DFT results

Ba5Al5Pb (space group P-6m2) by r2SCAN => resistivity ρa at T = 300 K 73 μΩ-cm, resistivity ρc at T = 300 K 110 μΩ-cm
C₂H₁₈CdN₂O₁₂S₂ (space group P1̄), external pressure of 1 GPa by TASK (remark: doubtful) => direction-averaged hole mass mh (harmonic mean) 3.598 m₀
CaTh₃P₄ (space group Cmmm) by r²SCAN+rVV10 => ΔEf -1.69 eV per atom
La₃Ni₂Ru₄ (space group P1̄) by r2SCAN => minimum Ru–Ru interatomic distance 2.51 Å, closest Ni–Ru contact distance 2.66 Å, closest La–Ni contact distance 2.99 Å
Sr₄Bi₂O₉ (space group P2₁/c), La_Sr, 4e (0.16, 0.0, 0.67), μi from equilibrium with the host's decomposition phases by r²SCAN with HSE06 band edges (remark: further charges may be stable) => formation energy with the Fermi level at midgap -0.81 eV
ordered AlI₀.₅Br₀.₅ (space group C2/m) by r²SCAN+D3(BJ) => electron effective mass 0.56 m₀
Pt(111)/ScAlO₃(100) by r²SCAN+rVV10 => smallest cross-interface atomic separation 2.05 Å, interface dipole Δ 1.25 eV
Ca₄PbS₅ (space group C2/m) by HSE06 => theoretical smallest direct gap 3.57 eV, theoretical E_gap with SO coupling 3.24 eV, theoretical smallest direct gap including spin–orbit coupling (SOC) 3.32 eV